Computed values

| crystal | symmetry | theory | result |
|---|---|---|---|
| ordered Ba0.5Ca0.5Te | P6_3/mmc, hexagonal | r2SCAN+rVV10 | electron effective mass for density of states calculations 1.2 m_0; effective conduction band density of states (300 K) 3.2e+19 cm⁻³; energy of the next conduction band above the lowest one 0.57 eV; hole effective mass 0.42 m_0; m_h* (DOS) 0.59 m_0; valence band effective density of states N_v at 300 K 1.1e+19 cm⁻³ |
| Mg2ZnAl6 | C2/m, monoclinic | PET-MAD-S 1.6 (machine-learned potential) | bulk modulus B 64 GPa |
| C16H15NO5 | P2_1, monoclinic | HSE | calculated band gap 4.19 eV |
| Rb5Au2I | I4/mcm, tetragonal | r²SCAN | average Rb Bader charge 0.67 e; average Au Bader charge -1.11 e; average I Bader charge -0.97 e |